DFT results

cubic Y2O3 [Ia-3], C on O's site by DFT-HSE06 (remark: further charges may be stable) -> (4+/3+) defect level above the top of the valence band 2.57 eV, (4+/3+) defect level below the bottom of the conduction band 3.08 eV, (3+/2+) defect level above the top of the valence band 2.61 eV, (3+/2+) defect level below the bottom of the conduction band 3.04 eV, (2+/0) defect level above the top of the valence band 3.08 eV, (2+/0) defect level below the bottom of the conduction band 2.57 eV
rhombohedral ZrS$_2$ (zirconium disulfide) [R$\bar{3}$m], $\mathrm{V_{S}}$ defect, site 6c at 0 0 0.21 by r²SCAN+rVV10 with HSE06 band edges (remark: further charges may be stable) -> (2+/+) defect level above the top of the valence band 1.50 eV, (2+/+) defect level below the bottom of the conduction band 0.13 eV
rhombohedral ZnPtF$_6$ [R$\bar{3}$], $\mathrm{F_{i}}$ defect by DFT-HSE06 (remark: further charges may be stable) -> (0/−) defect level above the top of the valence band 1.82 eV, (0/−) defect level below the bottom of the conduction band 2.55 eV
monoclinic Cu$_2$P$_7$ [C2/m], $\mathrm{V_{Cu}}$ defect, site 4i at 0.38 0 0.21 by DFT-HSE06 -> (0/−) defect level above the top of the valence band 0.04 eV, (0/−) defect level below the bottom of the conduction band 1.24 eV
amorphous Al$_{0.4286}$O$_{0.4286}$N$_{0.1429}$, $\mathrm{Ge_{Al}}$ defect, mean over sites by DFT-HSE06 (remark: this method failed its lab check in oxides; a learned potential made the glass) -> (+/0) defect level above the top of the valence band 3.53 eV, (+/0) defect level below the bottom of the conduction band 1.04 eV, (0/−) defect level above the top of the valence band 2.49 eV, (0/−) defect level below the bottom of the conduction band 2.08 eV, (+/−) defect level above the top of the valence band 3.01 eV, (+/−) defect level below the bottom of the conduction band 1.56 eV
Cu6SnWSe8 [F-43m], F on Se's site, site 16e at 0.38 0.38 0.38 by r²SCAN with HSE06 band edges -> (+/0) defect level above the top of the valence band 1.03 eV, (+/0) defect level below the bottom of the conduction band 0.02 eV
baghdadite (Ca$_3$ZrSi$_2$O$_9$), $\mathrm{Zr_{Si}}$ defect, site 4e at 0.17 0.62 0.68 by r²SCAN with HSE06 band edges -> (0/−) defect level above the top of the valence band 5.54 eV, (0/−) defect level below the bottom of the conduction band 0.80 eV, (−/3−) defect level above the top of the valence band 5.67 eV, (−/3−) defect level below the bottom of the conduction band 0.66 eV, (3−/4−) defect level above the top of the valence band 6.22 eV, (3−/4−) defect level below the bottom of the conduction band 0.12 eV
Bi2OS2 [P4/nmm], F on O's site by r²SCAN+rVV10 with HSE06 band edges (remark: further charges may be stable) -> (+/0) defect level above the top of the valence band 1.28 eV, (+/0) defect level below the bottom of the conduction band 0.00 eV
monoclinic BaSi$_7$N$_{10}$ [Pc], $\mathrm{V_{Ba}}$ defect by r²SCAN with HSE06 band edges (remark: further charges may be stable) -> (−/2−) defect level above the top of the valence band 1.60 eV, (−/2−) defect level below the bottom of the conduction band 3.68 eV
hexagonal Tb$_3$WO$_6$(BO$_3$) [P6$_3$], $\mathrm{N_{O}}$ defect, site 6c at 0.13 0.62 0.22 by DD-RSH-CAM (remark: further charges may be stable; 4f levels left out) -> (3+/2+) defect level above the top of the valence band 1.27 eV, (3+/2+) defect level below the bottom of the conduction band 4.91 eV, (2+/−) defect level above the top of the valence band 2.91 eV, (2+/−) defect level below the bottom of the conduction band 3.27 eV
rhombohedral KPt$_2$S$_3$ [R$\bar{3}$m], $\mathrm{P_{S}}$ defect by r²SCAN with HSE06 band edges -> (+/0) defect level above the top of the valence band 0.70 eV, (+/0) defect level below the bottom of the conduction band 1.42 eV, (0/−) defect level above the top of the valence band 1.27 eV, (0/−) defect level below the bottom of the conduction band 0.84 eV
hexagonal CaZnOS (calcium zinc oxysulfide) [P6$_3$mc], $\mathrm{V_{Zn}}$ defect by r²SCAN with HSE06 band edges -> (−/2−) defect level above the top of the valence band 1.71 eV, (−/2−) defect level below the bottom of the conduction band 2.33 eV
beta-lithium boron nitride, $\mathrm{Be_{B}}$ defect by DFT-HSE06 -> (0/−) defect level above the top of the valence band 0.98 eV, (0/−) defect level below the bottom of the conduction band 3.72 eV
tetragonal Ag$_2$InAlTe$_4$ [I$\bar{4}$], $\mathrm{V_{In}}$ defect by r²SCAN+rVV10 with HSE06 band edges -> (2−/3−) defect level above the top of the valence band 0.84 eV, (2−/3−) defect level below the bottom of the conduction band 0.68 eV
lanthanum zirconate pyrochlore, $\mathrm{V_{Zr}}$ defect by r²SCAN with HSE06 band edges -> (+/−) defect level above the top of the valence band 1.79 eV, (+/−) defect level below the bottom of the conduction band 3.81 eV
amorphous GeO2, Rh on Ge's site, mean over sites by DFT-HSE06 (remark: this method failed its lab check; a learned potential made the glass; often metastable) -> (−/2−) defect level above the top of the valence band 4.96 eV, (−/2−) defect level below the bottom of the conduction band 0.26 eV
cubic PtIn$_6$Ge$_2$O$_9$ [Fm$\bar{3}$m], $\mathrm{O_{i}}$ defect by DFT-HSE06 -> (0/−) defect level above the top of the valence band 1.60 eV, (0/−) defect level below the bottom of the conduction band 0.95 eV
monoclinic AuAsO$_4$ [C2/c], $\mathrm{V_{Au}}$ defect by DFT-HSE06 (remark: further charges may be stable) -> (+/−) defect level above the top of the valence band 1.98 eV, (+/−) defect level below the bottom of the conduction band 1.73 eV, (−/2−) defect level above the top of the valence band 3.22 eV, (−/2−) defect level below the bottom of the conduction band 0.50 eV, (2−/3−) defect level above the top of the valence band 3.60 eV, (2−/3−) defect level below the bottom of the conduction band 0.11 eV
Bi2WO6 [Pca21], interstitial O by DFT-HSE06 -> (2+/+) defect level above the top of the valence band 0.69 eV, (2+/+) defect level below the bottom of the conduction band 2.66 eV, (+/0) defect level above the top of the valence band 1.16 eV, (+/0) defect level below the bottom of the conduction band 2.19 eV, (0/2−) defect level above the top of the valence band 1.80 eV, (0/2−) defect level below the bottom of the conduction band 1.55 eV
orthorhombic Te$_2$SeO$_7$ [Pmn2$_1$], $\mathrm{F_{O}}$ defect, site 2a at 0 0.1 0.13 by DD-RSH-CAM -> (+/−) defect level above the top of the valence band 2.50 eV, (+/−) defect level below the bottom of the conduction band 3.36 eV
orthorhombic AgInSeS [I2$_1$2$_1$2$_1$], $\mathrm{V_{Se}}$ defect by DFT-HSE06 (remark: further charges may be stable) -> (2+/0) defect level above the top of the valence band 0.41 eV, (2+/0) defect level below the bottom of the conduction band 0.82 eV
rhombohedral ordered ZnTe$_{0.5}$Se$_{0.5}$ [R3m], $\mathrm{N_{Se}}$ defect by DFT-HSE06 -> (0/−) defect level above the top of the valence band 0.06 eV, (0/−) defect level below the bottom of the conduction band 1.48 eV
monoclinic ZrO2 [P21/c], interstitial Cl by DD-RSH-CAM (remark: further charges may be stable) -> (3+/+) defect level above the top of the valence band 1.97 eV, (3+/+) defect level below the bottom of the conduction band 4.30 eV, (+/0) defect level above the top of the valence band 2.54 eV, (+/0) defect level below the bottom of the conduction band 3.74 eV, (0/−) defect level above the top of the valence band 2.74 eV, (0/−) defect level below the bottom of the conduction band 3.53 eV
tetragonal SrZnPF [P4/nmm], $\mathrm{H_{i}}$ defect by r²SCAN with HSE06 band edges -> (+/−) defect level above the top of the valence band 1.47 eV, (+/−) defect level below the bottom of the conduction band 0.24 eV
orthorhombic ordered BaSe$_{0.25}$S$_{0.75}$ [Cmmm], $\mathrm{K_{Ba}}$ defect, site 4g at 0.24 0 0 by DD-RSH-CAM (remark: further charges may be stable) -> (+/−) defect level above the top of the valence band 0.60 eV, (+/−) defect level below the bottom of the conduction band 3.11 eV
orthorhombic SrB$_2$O$_4$ (strontium metaborate) [Pbcn], $\mathrm{H_{i}}$ defect by r²SCAN with HSE06 band edges -> (+/−) defect level above the top of the valence band 3.96 eV, (+/−) defect level below the bottom of the conduction band 2.87 eV
monoclinic Bi$_2$Si$_2$O$_7$ [C2/m], $\mathrm{Sn_{Bi}}$ defect by r²SCAN with HSE06 band edges -> (+/−) defect level above the top of the valence band 2.28 eV, (+/−) defect level below the bottom of the conduction band 1.21 eV
hexagonal Ge$_3$Sb$_2$O$_9$ [P6$_3$/m], $\mathrm{O_{i}}$ defect by r²SCAN+rVV10 with HSE06 band edges (remark: further charges may be stable) -> (−/2−) defect level above the top of the valence band 1.82 eV, (−/2−) defect level below the bottom of the conduction band 2.65 eV
monoclinic ZnGeAsP [Cc], $\mathrm{H_{i}}$ defect by r²SCAN with HSE06 band edges -> (+/−) defect level above the top of the valence band 0.95 eV, (+/−) defect level below the bottom of the conduction band 0.66 eV
8H-SiC [P63mc], B on Si's site, site 2b at 1/3 2/3 0.75 by DFT-HSE06 (remark: further charges may be stable) -> (0/−) defect level above the top of the valence band 0.48 eV, (0/−) defect level below the bottom of the conduction band 2.18 eV [observed: SiC (4H, P63mc): defect level above the valence band 0.628 eV (single crystal, for B, acceptor); SiC (phase not stated): defect level above the valence band 0.7 eV (for B, acceptor, optical activation energy, approximate)]
rhombohedral Sr$_7$Zr(BO$_3$)$_6$ [R$\bar{3}$], $\mathrm{N_{O}}$ defect, site 18f at 0.04 0.16 0.38 by DD-RSH-CAM -> (+/0) defect level above the top of the valence band 1.98 eV, (+/0) defect level below the bottom of the conduction band 6.10 eV, (0/−) defect level above the top of the valence band 3.87 eV, (0/−) defect level below the bottom of the conduction band 4.20 eV
zinc-blende GaAs [F-43m], Cu on Ga's site next to In on Ga's site by DFT-HSE06 -> (0/−) defect level above the top of the valence band 0.16 eV, (0/−) defect level below the bottom of the conduction band 1.19 eV, (−/2−) defect level above the top of the valence band 0.54 eV, (−/2−) defect level below the bottom of the conduction band 0.81 eV